DFT results

1. Na2PtO3 (Fddd, No. 70): DFT-r2SCAN highest phonon frequency ω_max 613 cm-1, frequency of the highest longitudinal optical (LO) mode at the Γ point 613 cm-1, average phonon frequency 341 cm-1, first-moment Debye temperature 654 K, largest frequency gap in the phonon band structure 39 cm-1, phonon zero-point energy EZP 63.4 meV/atom
2. RbGdTe4 (P4/nbm): r²SCAN+rVV10 K/G 1.61, longitudinal wave velocity 3.08 km s⁻¹, transverse acoustic velocity 1.79 km s⁻¹, mean sound velocity vm 1.99 km s⁻¹, Debye temperature TD 181 K, lower limit of lattice thermal conductivity 0.34 W/m-K